DFT results

CuCrSe₂ (copper chromium diselenide) [R3̄m, #166] was studied in r²SCAN (remark: another spin order may be lower), where its magnetic moment equals 3.02 μB per formula unit.
SnY₃ [Pm3̄m, #221] was studied in PBE, where its magnetic moment equals 0.00 μB per formula unit.
RuTiSr₂O₆ [P4/mmm, #123] was studied in HSE06 (remark: doubtful: a missing or small moment may come from starting with too little spin, or none), where its total spin moment equals 0.12 μB/formula unit.
Within r2SCAN+U, TiFeCsO₄ [Pna2₁, #33] is found to have a net magnetic moment of 0.00 μB per formula unit.
Within r²SCAN, NiBa₅O₂ [P3̄m1, #164] (remark: the magnetic order is undecided) is found to have a net magnetic moment per f.u. of 0.05 Bohr magnetons.
CaAgSi [Imm2] was studied in r²SCAN, where its net moment equals 0.00 μB/formula unit.
Within r²SCAN, VN (vanadium(III) nitride) [R3m, #160] (remark: the magnetic order is undecided) is found to have a net magnetic moment of 0.00 μB/formula unit.
Within r2SCAN+rVV10, RbAg [Fm-3m] is found to have a total magnetic moment of 0.00 μB per formula unit.
Within r2SCANh, LaAsTe [Pnma, #62] is found to have a total spin moment of 0.00 μB per formula unit.
Within r2SCANh, TiGe7Si8S32 [P-4] is found to have a total spin moment per formula unit of 0.00 μB.
Sr₂BN₂Br [R3̄m, #166] was studied in r²SCAN, where its total magnetic moment equals 0.00 μB per formula unit.
Within r²SCAN, AcAs [Fm3̄m, #225] is found to have a total magnetic moment per formula unit of 0.00 μB.